Simulation summary

In2Ba3O4S2 (I4/mmm) | r2SCAN shifted to the HSE06 gap | n(E ⊥ c) at 589 nm 2.33 | refractive index along the c axis at 589 nm 2.46